Simulation summary

[HSE06] monoclinic CaCF (C2/m, No. 12): calculated band gap = 4.47 eV
[HSE06] Sr2SiF8 (C2/m), (001) surface, 13.1 Å film: calculated band gap = 7.25 eV
[GW (G0W0 from r2SCAN)] SnIBr2 (C2/m): calculated band gap = 4.18 eV
[r2SCAN] triclinic BaAg₂CuV₂O₈ (P-1, No. 2): calculated band gap = 1.15 eV
[vdW-DF2] rhombohedral CoCu₂Al (R3m, No. 160), (11-20) facet, slab thickness = 7.8 Å: calculated band gap = 0.00 eV
[SOGGA] tetragonal Co₃Zn (P4/mmm, No. 123), (110) facet, slab thickness = 5.3 Å: calculated band gap = 0.00 eV
[r2SCAN] orthorhombic La₂Si (Pnma, No. 62): calculated band gap = 0.00 eV
[HSE06] tetragonal Ag₃CuAl₄Si₄S₁₆ (P-4, No. 81): calculated band gap = 3.88 eV
[HSE06] C9H11AlO2Se (P-1): calculated band gap = 4.72 eV
[HSE06] Sr8Cu8O17 (C2/m): calculated band gap = 0.00 eV
[HSE06] orthorhombic Hf₃CSb (Cmcm, No. 63), (100) facet, slab thickness = 3.5 Å: calculated band gap = 0.00 eV
[PBEsol] orthorhombic Hf₄TiCr (Amm2, No. 38): calculated band gap = 0.00 eV